At the DFT-LDA level, hafnium vanadium nitride (Hf2V2N3) (R3m, No. 160) shows a cell volume V (hexagonal axes, Z = 3) of 228.6 Å³ and a volume per atom of 10.89 Å³.
At the DFT (PBEsol) level, Sr6Ni (Pnma) shows a cell volume V (Z = 4) of 1259 Å³ and a volume per atom of 44.95 Å³.
At the DFT (PBEsol) level, lanthanum zirconium oxide (LaZrO2) (R-3m, No. 166) shows a cell volume V (hexagonal axes, Z = 3) of 165.1 Å³.
According to r2SCAN meta-GGA, strontium calcium lead oxide (Sr2CaPbO) (P4/mmm, No. 123) has a cell volume V of 129.9 Å³, a number of atoms in the cell of 5 and a volume per atom of 25.99 Å³.
At the r2SCAN meta-GGA level, Cu2HgSiTe3Se (Cm) shows a cell volume V of 425.6 Å³, a number of formula units Z of 2 and a volume per atom of 26.60 Å³.
According to r2SCAN meta-GGA, hafnium molybdenum nitride (HfMoN2) (P-3m1, No. 164) has a cell volume V (Z = 1) of 43.60 Å³.
According to r2SCAN meta-GGA, zinc blende MgSe has a cell volume V (Z = 4) of 209.4 Å³.
At the r2SCAN meta-GGA level, Y6O (R-3) shows a cell volume V (hexagonal axes, Z = 3) of 586.3 Å³.
At the DFT (PBE) level, manganese iron germanide (MnFe2Ge) (R-3m, No. 166) (remark: doubtful) shows a cell volume V (hexagonal axes, 12 atoms) of 138.8 Å³.
At the r2SCAN meta-GGA level, Ga8Te3Se (Amm2, No. 38) shows a cell volume V (24 atoms) of 572.3 Å³.
At the r2SCAN meta-GGA level, intermetallic Pt2Al (I4/mmm, No. 139) shows a cell volume V of 87.48 Å³, a number of atoms in the cell of 6 and a volume per atom of 14.58 Å³.
At the r2SCAN meta-GGA level, hafnium gallium germanide (HfGaGe) (Imma, No. 74) shows a cell volume V of 211.3 Å³ and a number of atoms in the cell of 12.
At the HSE06+D3 level, Tl2TeBr6 (P4/mnc, No. 128) (remark: D3 may have made this false) shows a cell volume V (18 atoms) of 581.9 Å³.
At the TPSS level, B2 TiNi (Pm-3m, No. 221) shows a cell volume V of 26.43 Å³, a number of atoms in the cell of 2 and a volume per atom of 13.21 Å³.
At the r2SCAN+rVV10 level, ThSiTe (P-3m1, No. 164) shows a cell volume V of 172.4 Å³ and a number of formula units Z of 2.
According to PET-OMAD-S (machine-learned potential), intermetallic InGaBi2 (P3m1, No. 156) has a cell volume V of 139.1 Å³ and a number of atoms in the cell of 4.
According to MACE-MPA-0 (machine-learned potential), zinc manganese oxide (Zn6MnO8) (Fm-3m, No. 225) has a cell volume V (60 atoms) of 641.1 Å³.
At the vdW-DF3-opt1 level, Sr2AlNbO6 (Fm-3m) shows a cell volume V of 470.0 Å³ and a number of formula units Z of 4.
At the r2SCAN+rVV10 level, Mo6PbSe8 Chevrel phase shows a cell volume V (hexagonal axes) of 951.7 Å³ and a number of atoms in the cell of 45.
At the HSE06 hybrid DFT level, LiRhO2 (Fd-3m) shows a cell volume V (Z = 16) of 603.5 Å³.
At the PET-OMAD-S (machine-learned potential) level, zinc cadmium telluride (Zn3CdTe4) (P-43m, No. 215) shows a cell volume V of 236.0 Å³ and a number of formula units Z of 1.
At the r2SCAN meta-GGA level, V2FeCoPtNi3 (Imm2) shows a cell volume V of 191.0 Å³ and a number of formula units Z of 2.
According to DFT-LDA, KLaS2 (R-3m) has a cell volume V (hexagonal axes) of 327.9 Å³, a number of atoms in the cell of 12 and a volume per atom of 27.32 Å³.
According to r2SCAN meta-GGA, lanthanum molybdenum oxide (LaMo5O8) (P21/c, No. 14) has a cell volume V (Z = 4) of 647.4 Å³ and a volume per atom of 11.56 Å³.
According to r2SCAN meta-GGA, titanium vanadium silicide (TiVSi2) (Pmm2, No. 25) has a cell volume V (Z = 4) of 217.8 Å³.
At the r2SCAN meta-GGA level, intermetallic ScAuIn (P-62c, No. 190) shows a cell volume V (Z = 6) of 366.7 Å³ and a volume per atom of 20.37 Å³.
According to r2SCAN meta-GGA, strontium manganese iridium germanide (Sr2MnIrGe2) (P-4m2, No. 115) has a cell volume V of 150.3 Å³, a number of atoms in the cell of 6 and a volume per atom of 25.05 Å³.
At the DFT (PBEsol) level, barium strontium tin oxide (Ba3SrSn2O6) (P-3m1, No. 164) shows a cell volume V of 234.2 Å³, a number of atoms in the cell of 12 and a volume per atom of 19.51 Å³.
At the r2SCAN meta-GGA level, La2S3 (Pnma) shows a cell volume V (Z = 4) of 505.4 Å³.
According to SevenNet-l3i5 (machine-learned potential), Na3AsTe4 (P-421c) has a cell volume V (16 atoms) of 501.4 Å³.
At the r2SCAN meta-GGA level, Zr2CS MAX phase shows a cell volume V (Z = 2) of 124.1 Å³ and a volume per atom of 15.51 Å³.
According to DFT (PBEsol), intermetallic PtAu (Fd-3m, No. 227) has a cell volume V of 512.7 Å³, a number of formula units Z of 16 and a volume per atom of 16.02 Å³.